orthorhombic AlGaN₂(010) [wurtzite (10-10)]/orthorhombic ZnSiN₂(100) | r2SCAN+rVV10 | separation work 4.31 J/m2 | shortest film–substrate distance 1.78 Å | dipole potential step across the interface -0.391 eV
CsYZn2Cl8 (space group R-3) | r2SCAN+rVV10 | effective mass of electrons 2.10 mₑ
TiSi(210)–Ti(0001) interface | r2SCAN+rVV10 | interfacial separation 1.90 Å
Cu2C3N3H3I2 (space group Cmc21) | r2SCAN+SOC (remark: The undoped crystal's own electrons and holes change the coefficient by 10 μV/K or more up to 10¹⁹ per cm³ at 900 K, and the second set's often at heavier doping and lower temperature too. Those values hang on the gap, and on giving electrons and holes the same relaxation time. r2SCAN usually makes a gap too narrow. HSE06 gives these bands a gap of 2.00 eV) | Seebeck coefficient at zero doping and 600 K with 1/τ(E) ∝ DOS(E) 466 μV K⁻¹ | Seebeck coefficient at zero doping and 900 K with 1/τ(E) ∝ DOS(E) 359 μV K⁻¹
Y₁₂Fe₆Ge (space group Im3̄, no. 204) | r2SCAN | elastic constant C11 79.8 GPa | elastic constant C12 42.4 GPa | elastic constant C44 28.4 GPa
SrAu₂O₄ (space group I4₁/a, no. 88), at 600 K | r2SCAN | median mean free path of heat-carrying phonons 37 nm | thermal-conductivity-weighted median phonon group velocity 2.3 km s⁻¹ | median lifetime of heat-carrying phonons 14 ps
TiNb₂Te₆ (space group C2/m, no. 12) | r2SCAN+rVV10 | elastic constant C11 34.2 GPa | elastic constant C12 17.7 GPa | elastic constant C13 15.3 GPa | elastic constant C22 91.5 GPa | elastic constant C23 12.3 GPa | elastic constant C33 83.3 GPa
Co₇Se₈ (space group P3₁21, no. 152) | r2SCAN | elastic constant C11 150 GPa | elastic constant C12 63.9 GPa | elastic constant C13 59.7 GPa | elastic constant C33 136 GPa | elastic constant C44 38.4 GPa | elastic constant C14 -4.6 GPa
In₅PAs₂Sb₂ (space group C2/m, no. 12), +6.75% shear strain between [001] and [010] | r2SCAN | theoretical bandgap energy 0.0 eV
Al₃Ta gate electrode on a-HfO₂ | r2SCAN (remark: a learned potential made the glass) | Φm,vac (separated metal slab) 4.179 eV | ideal work of separation with unrelaxed surfaces 2.033 J/m2
BiSc(BO₃)₂ (space group R3̄, no. 148), free carriers (electrons) | r2SCAN+SOC | peak relaxation-time-normalized power factor at room temperature 15 ×10¹⁰ W/(m K² s) | peak relaxation-time-normalized power factor at 600 K 28 ×10¹⁰ W/(m K² s) | peak relaxation-time-normalized power factor at 900 K 30 ×10¹⁰ W/(m K² s)
C6Br4O6Ru2 (space group C2/m), +1.2% shear strain between [100] and [010] | r2SCAN0+SOC | theoretical smallest direct gap 4.499 eV
Y₃As₂S (space group Immm, no. 71) | r2SCAN+rVV10 | ρ 5.33 g/cm³ | formation energy with respect to competing phases -5 meV atom⁻¹ | E_coh 5.74 eV per atom | density of states at the Fermi level 0.24 per eV per atom
Nb₄Ni (space group Fmmm, no. 69), at 12 GPa | HSE06 | electronic density of states near the Fermi level (within about 0.2 eV) 0.740 states/eV per atom
PdAuGa (space group P6̄2m, no. 189) | r2SCAN | interband ε2 averaged over 800–2500 nm 23
Cs₂PbCl₃F (space group Immm, no. 71) | r2SCAN shifted to the HSE06 gap+SOC | refractive index in the long-wavelength limit 1.77 | electronic part of the relative permittivity (εel) 3.14 | n(589 nm) 1.84 | double refraction at long wavelengths 0.159 | optical anisotropy Δn (589 nm) 0.221 | Vd 11